First-principles data

Al6 As1 P2 Sb3 [P3m1, No. 156]
functional: DFT-r2SCAN
unit-cell volume (12 atoms): 302.5 Å³

tungsten trisulfide [Imma, No. 74]
functional: DFT-PBEsol
unit-cell volume (16 atoms): 300.9 Å³
volume per atom: 18.81 Å³

LiBF4 [P-43m]
functional: rSCAN
unit-cell volume (6 atoms): 56.60 Å³
volume per atom: 9.433 Å³

Cd3 S2 Se1 [Cmc21, No. 36]
functional: PET-OMat-S (machine-learned potential)
unit-cell volume: 656.6 Å³
number of formula units Z: 4

As4 Ga3 In1 [Cm, No. 8]
functional: revPBE
unit-cell volume: 419.8 Å³
number of atoms in the cell: 16

Ni2AlSi [Fm-3m]
functional: DFT-PBEsol
unit-cell volume: 178.6 Å³
number of atoms in the cell: 16
volume per atom: 11.16 Å³

Al1 Eu1 P2 Zn1 [P21/m, No. 11]
functional: SevenNet-l3i5 (machine-learned potential)
remark: doubtful: it relaxed to a cell whose proportions differ from the given one's by over 8%
unit-cell volume: 203.8 Å³
number of formula units Z: 2

Ga2 Zr1 [Cmmm, No. 65]
functional: DFT-r2SCAN
unit-cell volume: 212.6 Å³
number of atoms in the cell: 12

Cu1 Lu1 S3 Sr1 [Cmcm, No. 63]
functional: MACE-MPA-0 (machine-learned potential)
unit-cell volume (Z = 4): 505.5 Å³
volume per atom: 21.06 Å³

Ir1 Si1 Ta1 [Pnma, No. 62]
functional: PET-MAD-S 1.6 (machine-learned potential)
unit-cell volume (12 atoms): 175.1 Å³

Ag1 Co4 Ru5 [P4/mmm, No. 123]
functional: DFT-r2SCAN
remark: doubtful
unit-cell volume (Z = 1): 128.9 Å³

F4 K2 Pt1 [I4/mmm, No. 139]
functional: DFT-PBEsol
unit-cell volume (14 atoms): 249.8 Å³

Ga4 Sb1 Se3 [I4/mmm, No. 139]
functional: DFT-PBEsol
unit-cell volume: 332.8 Å³
number of atoms in the cell: 16

WMoO6 [P1]
functional: r2SCAN+rVV10
unit-cell volume: 107.6 Å³
number of atoms in the cell: 8
volume per atom: 13.45 Å³

Al3 C3 Y1 [P63/mmc, No. 194]
functional: DFT-r2SCAN
unit-cell volume: 175.0 Å³
number of atoms in the cell: 14

GeSi8 [P21/m]
functional: DFT-HSE06
unit-cell volume (Z = 2): 376.0 Å³

K4 Pt2 S3 Se1 [C2, No. 5]
functional: DFT-PBEsol
unit-cell volume: 486.7 Å³
number of formula units Z: 2
volume per atom: 24.34 Å³

Bi1 K1 Sr1 [P4/nmm, No. 129]
functional: DFT-HSE06
unit-cell volume (Z = 2): 278.1 Å³

As4 Be1 Si2 Zn1 [C2, No. 5]
functional: DFT-r2SCAN
unit-cell volume (48 atoms): 970.5 Å³

Mg3MoN3 [Cmcm]
functional: PET-OMAD-S (machine-learned potential)
unit-cell volume (Z = 4): 332.3 Å³
volume per atom: 11.87 Å³

N3 Sc2 V1 [P-3m1, No. 164]
functional: DFT (LDA)
unit-cell volume: 59.07 Å³
number of atoms in the cell: 6

La2 Os1 Ru3 [R-3m, No. 166]
functional: DFT-r2SCAN
unit-cell volume (hexagonal axes, Z = 3): 342.7 Å³

N1 Ni2 Zr4 [Fd-3m, No. 227]
functional: DFT-r2SCAN
unit-cell volume (112 atoms): 1809 Å³

ScInS2 [P63/mmc]
functional: TM
unit-cell volume: 174.9 Å³
number of atoms in the cell: 8

Fe1 O6 Pb2 Ta1 [Pmna, No. 53]
functional: MACE-MPA-0 (machine-learned potential)
remark: not the ground state
unit-cell volume: 265.3 Å³
number of formula units Z: 2

Br6 Ca2 Pb1 [P-31m, No. 162]
functional: rev-vdW-DF2
unit-cell volume: 300.1 Å³
number of atoms in the cell: 9
volume per atom: 33.34 Å³

Au3 Zn1 [Pm-3m, No. 221]
functional: r2SCAN+rVV10
unit-cell volume: 66.12 Å³
number of atoms in the cell: 4

O3 Pt1 Sr1 [Cmcm, No. 63]
functional: DFT-r2SCAN
unit-cell volume (20 atoms): 249.2 Å³

Si3H2S [C2/m]
functional: HSE06+D3
unit-cell volume: 437.8 Å³
number of formula units Z: 4

Cu1 Fe1 Ge2 Ni1 [Pmma, No. 51]
functional: DFT-r2SCAN
unit-cell volume: 131.2 Å³
number of atoms in the cell: 10

Cd2 Hg1 Te4 Zn1 [P-4m2, No. 115]
functional: DFT-PBEsol
unit-cell volume: 260.9 Å³
number of formula units Z: 1
volume per atom: 32.61 Å³

Mo1 S1 Se3 W1 [C2/m, No. 12]
functional: r2SCAN+D3(BJ)
unit-cell volume (24 atoms): 477.6 Å³